- orthorhombic dysprosium chromium sulfide (Dy₃CrS₆) (Pnnm): r2SCAN cell volume 796.4 Å³, number of formula units Z 4
- orthorhombic Zr₂TiPt₃GeSi₂ (Imm2): r2SCAN cell volume 332.5 Å³, number of formula units Z 2
- monoclinic Ga₄Al₃In₃P₄Sb₆ (Cm): r2SCAN unit-cell volume 1081 Å³, number of formula units Z 2, volume per atom 27.03 Å³
- triclinic ordered ScTe₀.₅Se₁.₅ (P1): SOGGA volume of the conventional unit cell (12 atoms) 291.1 Å³